Q: What does LDA give for Cd₄Zn₂S₃Se₃ (P3m1)?
A: The E_f is -0.63 eV per atom.

Task: estimate the r2SCAN result for AlTi₃N₅ (Pm).
Answer: E_f -1.60 eV per atom

Q: What does HSE06 give for Mn2SnSe4 (I-42m) (remark: doubtful: it includes the strain energy of another functional's geometry)?
A: The E_f is -0.71 eV per atom.

Q: What does PET-OMat-S+D3(BJ) (machine-learned potential) give for Cd₃Zn₂S₄Te (R3m)?
A: The E_f is -0.64 eV per atom.

Task: estimate the TM result for Ag₂HgSiSe₂Te₂ (Pm) (remark: doubtful: it includes the strain energy of another functional's geometry).
Answer: E_f -0.07 eV per atom

Q: What does SevenNet-l3i5 (machine-learned potential) give for Cd₆Au (R3̄)?
A: The E_f is -0.06 eV per atom.

Q: What does r2SCAN give for Ca₇SnNb₈F₄₈ (Cm)?
A: The E_f is -3.53 eV per atom.

Q: What does r2SCAN give for SrCa₃Zr₁₆C₁₂N₈ (R3̄m)?
A: The E_f is -1.27 eV per atom.

Task: estimate the BLYP result for Th3Si2 (P4/mbm).
Answer: E_f -0.54 eV per atom
When it is measured, the formation enthalpy is -284.9 kJ/mol (tetragonal, 298 K).

Task: estimate the SevenNet-l3i5+D3(BJ) (machine-learned potential) result for K₂Au₂TiSe₄ (C222).
Answer: E_f -0.85 eV per atom

Task: estimate the r2SCAN result for HfTi2Ge (Cmcm).
Answer: E_f -0.56 eV per atom

Task: estimate the r2SCAN result for Ag₄Al (I4/m).
Answer: E_f -0.03 eV per atom

Task: estimate the r2SCAN, corrected for spin-orbit coupling result for Ba2BiInS5 (Cmc21).
Answer: E_f -1.46 eV per atom

Task: estimate the r2SCAN result for Ti₂S (Pnnm).
Answer: E_f -1.21 eV per atom

Task: estimate the BEEF-vdW result for Lu₃ZrRu₄ (C2/m) (remark: doubtful: it includes the strain energy of another functional's geometry).
Answer: E_f -0.50 eV per atom

Q: What does RPA@PBEsol give for eta carbide (Fe₂C) (remark: doubtful: it includes the strain energy of another functional's geometry)?
A: The E_f is 0.13 eV per atom.
Experiment gives Fe2C (phase not stated) a formation enthalpy of 20.6 kJ/mol (298 K).